Computed values

Formula  Symmetry  Case  Functional  Electronic specific heat coefficient C_el/T [mJ/(mol K²)]
MoHf4S8Te2  #156  -  PBEsol+DMFT  8.36
infinite-layer CuCaO2  -  -  PBEsol+DMFT  3.716
NiRhPdGa  F-43m  -1% biaxial strain in the (001) plane  PBEsol+DMFT  33.848
AlNi2Mg  #123  -  PBEsol+DMFT  5.616
Hf9Ta2NbO3  P-3m1  -0.75% uniaxial strain along [0001]  PBEsol+DMFT  20.40
V2SeS  #26  -  PBEsol+DMFT  7.688
V2Ta  #65  -  PBEsol+DMFT  15.075
NbAgCu4  F-43m  -  PBEsol+DMFT  6.276
NbZrAs2  #186  -  PBEsol+DMFT  6.164
PtRu3GeSi3  #99  (110) facet, 4.2 Å film  PBEsol+DMFT  12.264
CoGdSi3  #42  -  PBEsol+DMFT  3.920
GaInPd2ScLa  #8  -  PBEsol+DMFT  12.576